First-principles data

- ZnSn3O4 (space group Pmm2, #25): MS-PBEl (remark: doubtful: it includes the strain energy of another functional's geometry) formation energy -1.1 eV/atom